{"compound": "Sn2S3Te", "space_group": "P3m1", "method": "rVV10", "unit-cell parameter a [angstrom]": 3.823, "unit-cell edge length c [angstrom]": 12.32, "theoretical density [g/cm3]": 4.910, "average nearest-neighbor distance [angstrom]": 2.709}
{"compound": "AgCu2PS4", "space_group": "Pmn21", "system": "substitutional Zn impurity at the Cu site, under the most favorable growth conditions for the defect", "method": "r²SCAN with HSE06 band edges", "charge-state +1 formation energy (EF at the VB maximum) [eV]": -0.06, "charge-state -1 formation energy (EF at the VB maximum) [eV]": 3.72}
{"compound": "Sc5In4Ga", "space_group": "P4/mmm", "system": "(101) surface, 9.4 Å film", "method": "r²SCAN", "average nearest-neighbor distance [angstrom]": 2.982, "slab thickness d between the centres of the outermost atoms [angstrom]": 8.880, "minimum nearest-neighbour distance [angstrom]": 2.763}
{"compound": "Ta2Mn", "space_group": "I4/mmm", "method": "r²SCAN", "elastic stiffness constant C11 [GPa]": 430, "elastic stiffness constant C12 [GPa]": 124, "elastic stiffness constant C13 [GPa]": 159, "elastic stiffness constant C33 [GPa]": 379, "elastic stiffness constant C44 [GPa]": 103, "elastic stiffness constant C66 [GPa]": 90.3}
{"compound": "NiAuSn8", "space_group": "C222", "method": "GGA-PBEsol", "average volume per atom [Å^3/atom]": 23.5}
{"compound": "cubic Ti3AlC (111) contact on rhombohedral Ba3As2O8 (0001)", "method": "r²SCAN+rVV10 with HSE06 band edges", "remark": "this method failed a lab check: a barrier's change between two metals on one substrate", "electron Schottky barrier [eV]": 1.03, "hole Schottky barrier [eV]": 5.24}
{"compound": "Mn4Ta2O9", "space_group": "P-3c1", "method": "r²SCAN+U", "theoretical density [g/cm3]": 6.84, "energy above the convex hull of competing phases [meV per atom]": -21, "lab value": "density 6.81 g/cm³ (hexagonal, Mn4Nb2O9 type, X-ray density)"}
{"compound": "largely disordered IrLa electrode on amorphous hafnium silicate, with 2 O/nm² at the interface", "method": "r²SCAN", "remark": "a learned potential made the glass; this method failed its lab check", "effective workfunction Φ_eff [eV]": 3.708}
{"compound": "ScFe5Ga7", "space_group": "Imm2", "method": "r²SCAN", "ΔHf [eV per atom]": -0.25}
{"compound": "perovskite yttrium orthoscandate", "system": "ε_[100] = +1%, uniaxial", "method": "r²SCAN", "unit-cell parameter a [angstrom]": 5.781, "cell parameter along the b axis [angstrom]": 7.894, "unit-cell edge length c [angstrom]": 5.416, "theoretical density [g/cm3]": 4.888, "average nearest-neighbor distance [angstrom]": 2.122, "shortest bond length from Sc to its first coordination sphere [angstrom]": 2.089, "lab value": "unstrained YScO3 (perovskite, Pnma): density 4.931 g/cm³ (from unit-cell volume)"}
{"compound": "V7Si", "space_group": "I4/mmm", "method": "r²SCAN", "average interband ε₂ between 800 and 2500 nm": 56}
{"compound": "Xe", "space_group": "Im-3m", "method": "G0W0+BSE", "extinction coefficient κ (λ = 193 nm)": 0.000}
{"compound": "Zn4SSe3", "space_group": "Cm", "method": "r²SCAN", "ΔHf [eV per atom]": -0.87}
{"compound": "SrTm2O4", "space_group": "Pnma", "system": "300 K", "method": "r²SCAN", "median group velocity of heat-carrying phonons along the direction of highest thermal conductivity [km/s]": 2.0, "median relaxation time of heat-carrying phonons along the highest-κ direction [ps]": 7.0}
{"compound": "Sc2HfN3", "space_group": "Immm", "method": "r²SCAN", "shear modulus G [GPa]": 184, "Young's modulus E [GPa]": 439}
{"compound": "cubic erbium antimonide (100) on a hexagonal molybdenum disulfide (0001) substrate", "method": "r²SCAN+rVV10", "remark": "this method failed a lab check: work of separation", "work per unit area to separate the interface into two free surfaces [J m⁻²]": 0.40}
{"compound": "Hf2ON2", "space_group": "I4/mmm", "system": "substitutional Al impurity at the Hf site, under the most favorable growth conditions for the defect", "method": "r²SCAN with HSE06 band edges", "remark": "further charges may be stable", "E_form (EF at midgap) [eV]": 2.59}
{"compound": "CsCu2TaS4", "space_group": "Ama2", "method": "r²SCAN+rVV10", "shortest Ta–S bond length [angstrom]": 2.28, "shortest Cu–S bond length [angstrom]": 2.31, "shortest Cs–S bond length [angstrom]": 3.56}
{"compound": "GdAg2In", "space_group": "Fm-3m", "method": "WC", "total magnetic moment per atom [μB per atom]": 1.78}
{"compound": "CaRh2Si", "space_group": "Pnma", "method": "r²SCAN", "bulk modulus [GPa]": 130}
{"compound": "Mg3Co3(AsO4)4", "space_group": "P21/c", "method": "r²SCAN+U", "average volume per atom [Å^3/atom]": 12.1}
{"compound": "La2CuAlS5", "space_group": "Cmc21", "system": "300 K", "method": "r²SCAN", "κL along a in a single 100 nm grain [W/m·K]": 2.3, "b-axis lattice thermal conductivity of a single 100 nm grain [W/m·K]": 0.78, "grain-interior phonon thermal conductivity parallel to c at 100 nm grain size [W/m·K]": 1.1}
{"compound": "platinum diselenide monolayer/platinum (110)", "method": "r²SCAN+rVV10 with HSE06 band edges", "remark": "this method failed a lab check: a barrier's change between two contacts, against spectra", "electron Schottky barrier [eV]": 1.107, "hole Schottky barrier [eV]": 0.634}
{"compound": "Sc3Cu2Ge4", "space_group": "C2/m", "method": "r²SCAN", "intraband plasma frequency [eV]": 3.16, "Fermi-surface rms average of vF [×10⁵ m/s]": 4.92, "resistivity–mean free path product (ρλ) [×10⁻¹⁶ Ω m²]": 25.2, "ħω_p,min [eV]": 2.67, "Drude plasma energy (maximum over directions) [eV]": 3.46, "ρλ product along the best axis [×10⁻¹⁶ Ω m²]": 22.0}